{"formula": "Mn2Ge2Se2TeS", "sg": "Pm, no. 6", "xc": "DFT-r2SCAN", "remark": "not the ground state", "net moment [μB per formula unit]": 9.97}
{"formula": "Pt2Y5O12", "sg": "C2/m, no. 12", "xc": "DFT-r2SCAN", "remark": "the magnetic order is undecided", "net moment [μB per formula unit]": 1.00}
{"formula": "TiW4", "sg": "R-3m", "xc": "DFT-r2SCAN", "magnetic moment per formula unit [μB]": 0.00}
{"formula": "MnCdHg2O6", "sg": "P-1, no. 2", "xc": "r2SCAN+U", "magnetic moment [μB per formula unit]": 0.00}
{"formula": "Ta2CaO4", "sg": "Pbcm, no. 57", "xc": "HSEsol", "magnetic moment per formula unit [μB]": 0.00}
{"formula": "AlGaScFeN4", "sg": "P2_1, no. 4", "xc": "DFT-r2SCAN", "net moment [μB per formula unit]": 0.00}
{"formula": "Sr3RuO6", "sg": "R-3", "xc": "MS-PBEl", "total spin moment per formula unit [μB]": 2.0}
{"formula": "perovskite lanthanum lutetium oxide", "xc": "HSEsol", "magnetic moment [μB per formula unit]": 0.00}
{"formula": "AlLiK2P2", "sg": "Ibam, no. 72", "xc": "DFT-r2SCAN", "net moment [μB/formula unit]": 0.00}
{"formula": "In5Se8", "sg": "F-43m, no. 216", "xc": "r2SCAN+rVV10", "remark": "the magnetic order is undecided", "magnetic moment per formula unit [μB]": 0.5}
{"formula": "Ni5Ca2O12", "sg": "P-1, no. 2", "xc": "r2SCAN+U", "magnetic moment [μB per formula unit]": 0.00}
{"formula": "NbHgS2", "sg": "Pmc2_1, no. 26", "xc": "r2SCAN+rVV10", "net moment per formula unit [μB]": 0.00}